DFT results

Crystal	Space group	Case	Functional	K0 [GPa]	expt.
LuNiAs	P6₃/mmc, No. 194	-	r²SCAN	123	-
ThTiB4	Cmmm	-	GGA-PBEsol	211	-
HgZnS2	P3m1	-	GGA-PBEsol	66	-
Zr₅Ni₄Al	P4/m, No. 83	-	r²SCAN	141	-
EuIr₂B₂	Fddd, No. 70	-	GGA-PBE	177	-
TiCu₂Al	Fm3̄m, No. 225	under an applied pressure of 16 GPa	PET-OMAD-S (machine-learned potential)	205	-
rock-salt barium selenide	Fm3̄m, No. 225	-	GGA-PBEsol	40	bulk modulus = 41.5 GPa
scheelite-type hafnium silicate	I4₁/a, No. 88	-	PET-OMAD-S (machine-learned potential)	247	-
RhIrAgCu	P3m1	-	PET-MAD-S 1.6 (machine-learned potential)	173	-
W₂Re₃Co₃B₄	Pm, No. 6	non-spin-polarized	r²SCAN	358	-
AgBiO₃ (silver bismuthate)	R3̄, No. 148	-	r2SCAN+rVV10	93	-
ordered Na₀.₇₅Li₀.₂₅H	Pm3̄m, No. 221	-	GGA-PBE	25	-